Calculated properties

[r²SCAN+rVV10] rhombohedral Na₃Ag₅Br₈ (#166): energy above hull = 13 meV/atom, cohesive energy = 2.88 eV/atom, density = 5.33 g/cm³